First-principles data

| crystal | symmetry | system | theory | result |
|---|---|---|---|---|
| WIr2Ti | P4/mmm, #123 | - | PET-MAD-S 1.6 (machine-learned potential) | bulk modulus K 234 GPa |
| B1 zirconium monocarbide | - | +1.5% (001) biaxial strain | PET-OMAD-S (machine-learned potential) | energy difference ΔE with respect to the unstrained lattice 9.542 meV atom⁻¹; average in-plane stress (tensile positive) 7.814 GPa |
| WMoCAl | P3m1, #156 | - | GGA-PBEsol | elastic-constant Debye temperature TD 483.7 K |
| TiSi3C4 | P-4m2 | +1% biaxial strain in the (001) plane | DFT-LDA | harmonic average of the effective mass of holes over crystal directions 0.688 mₑ |